Computed values

Crystal, Symmetry, Functional, Remark, Result
orthorhombic Al4GaP2As3, Imm2, r2SCAN, -, cell volume 437.5 Å³; number of atoms in the cell 20; volume per atom 21.88 Å³
cubic PbAg7, Fm-3m, LDA, -, volume of the conventional unit cell (32 atoms) 549.9 Å³
orthorhombic B5N2P3, Imm2, PET-OMat-S+D3(BJ) (machine-learned potential), -, cell volume 180.5 Å³; number of atoms in the cell 20
rhombohedral Hg5SSe4, R3m, PBEsol, -, volume of the unit cell (hexagonal axes) 843.9 Å³; number of formula units Z 3; volume per atom 28.13 Å³
rhombohedral In2ScNaCl6, R3, optB88-vdW, doubtful, "unit cell volume (hexagonal axes, 30 atoms) 793.3 Å³; volume per atom 26.44 Å³"
metacinnabar (mercury(II) sulfide), -, PBEsol, -, unit cell volume 204.2 Å³; number of atoms in the cell 8
orthorhombic Zr5Sb, Cmmm, MACE-MPA-0 (machine-learned potential), doubtful: it relaxed to a cell whose proportions differ from the given one's by over 8%, unit cell volume (12 atoms) 270.0 Å³
tetragonal BiAgRb2Br6, I4/m, r2SCAN+rVV10, -, cell volume 677.2 Å³; number of formula units Z 2; volume per atom 33.86 Å³
tetragonal In2Pd2Sr, P4/nmm, r2SCAN, -, unit-cell volume 235.1 Å³; number of formula units Z 2; volume per atom 23.51 Å³
hexagonal ordered Ge0.75Si0.25, P63mc, GFN1-xTB (tight binding), -, unit cell volume (8 atoms) 189.7 Å³
Cs2Nd2(SeO3)(TeO3)I4, Pm, HSE06, -, unit-cell volume (16 atoms) 464.6 Å³; volume per atom 29.04 Å³
orthorhombic Zn3MgO4, Amm2, CHGNet 0.3.0 (machine-learned potential), -, unit cell volume 206.5 Å³; number of formula units Z 2
HfSnO4, P2/c, SevenNet-l3i5 (machine-learned potential), -, unit-cell volume 170.4 Å³; number of formula units Z 2
rhombohedral HgCd3S2Se2, R3m, PBEsol, -, volume of the conventional unit cell (hexagonal axes) 636.8 Å³; number of formula units Z 3
monoclinic PuK2Cl6, C2/m, PBEsol, -, volume of the unit cell 540.2 Å³; number of formula units Z 2; volume per atom 30.01 Å³
orthorhombic Zr2CaBaO6, Imm2, r2SCAN+D3(BJ), -, volume of the unit cell 277.2 Å³; number of formula units Z 2